Computed values

At the PET-OMat-S (machine-learned potential) level, ZrAl3-type Pd$_3$In (space group I4/mmm) shows a cell volume of 262.9 Å³ and a number of atoms in the cell of 16.
According to DFT-r2SCAN, Sr$_2$GaGe (space group Amm2) has a unit cell volume (Z = 2) of 238.8 Å³.
According to PET-OMat-S (machine-learned potential), La$_3$Ir$_7$Pd$_2$ (space group R$\bar{3}$m) has a unit cell volume (hexagonal axes, 36 atoms) of 677.0 Å³.
According to DFT-r2SCAN, BaSiP$_2$O$_8$ (space group C2/m) has a cell volume V of 300.0 Å³ and a number of formula units Z of 2.
At the DFT-r2SCAN level, HfVO$_4$ (space group P4/mmm) shows a cell volume of 58.54 Å³, a number of formula units Z of 1 and a volume per atom of 9.757 Å³.
According to DFT-r2SCAN, CeB$_6$ (cerium hexaboride) (space group Pm$\bar{3}$m) has a cell volume V of 70.28 Å³ and a number of atoms in the cell of 7.
At the DFT-r2SCAN level, CsNa$_5$Lu$_{10}$O$_{18}$ (space group C2/m) shows a cell volume V (68 atoms) of 1040 Å³.
According to DFT-r2SCAN, KNiF$_2$ (space group P4/mmm) has a unit cell volume of 59.16 Å³, a number of formula units Z of 1 and a volume per atom of 14.79 Å³.
According to DFT-HSE06, Ca$_2$LaSc (space group P4mm) has a volume of the conventional unit cell (Z = 1) of 149.9 Å³ and a volume per atom of 37.48 Å³.
According to r2SCAN+rVV10, Na2PdH4 (space group Cmce) has a volume of the unit cell of 313.3 Å³, a number of formula units Z of 4 and a volume per atom of 11.19 Å³.
At the DFT-PBE level, WTiO4 (space group I-4m2) shows a cell volume V of 134.6 Å³ and a number of atoms in the cell of 12.
At the DFT (LDA) level, lucabindiite (KAs$_4$O$_6$Cl) shows a cell volume V of 200.8 Å³ and a number of formula units Z of 1.
At the r2SCAN+rVV10 level, NaTiF5 (space group P21/m) shows a conventional cell volume (14 atoms) of 188.2 Å³.
According to PET-OMat-S+D3(BJ) (machine-learned potential), Sr$_2$HgO$_3$ (space group R$\bar{3}$m) has a volume of the unit cell (hexagonal axes, Z = 3) of 343.7 Å³ and a volume per atom of 19.09 Å³.
At the r2SCAN+rVV10 level, TlSrSeCl (space group R3m) shows a volume of the conventional unit cell (hexagonal axes) of 384.5 Å³ and a number of atoms in the cell of 12.
At the DFT-r2SCAN level, CaBi2SiO6 (space group P1) shows a unit cell volume (Z = 2) of 287.6 Å³ and a volume per atom of 14.38 Å³.
According to DFT-r2SCAN, Zr$_5$Pb$_3$Si (space group P6$_3$/mcm) has a volume of the unit cell (18 atoms) of 396.4 Å³.
According to r2SCAN+D3(BJ), VPt2Te6 (space group P-3m1) has a cell volume V (Z = 1) of 227.3 Å³.
According to DFT (LDA), Ca4SeTe3 (space group Cmmm) has a unit cell volume of 456.7 Å³ and a number of formula units Z of 2.
At the DFT-r2SCAN level, Ca$_4$C$_3$ (space group C2/m) shows a cell volume V of 306.3 Å³, a number of formula units Z of 2 and a volume per atom of 21.88 Å³.
At the HSE06+D3 level, CdZnSeS (space group R3m) shows a unit-cell volume (hexagonal axes) of 278.8 Å³ and a number of formula units Z of 3.
According to DFT-PBE, Al$_3$InP$_2$As$_2$ (space group Fmm2) has a volume of the conventional unit cell of 749.2 Å³ and a number of formula units Z of 4.
At the r2SCAN+U level, CsTi3F9 (space group C2/m) shows a cell volume of 406.9 Å³ and a number of atoms in the cell of 26.
According to r2SCANh, FrSrSb (space group P4/nmm) has a volume of the unit cell (6 atoms) of 295.9 Å³.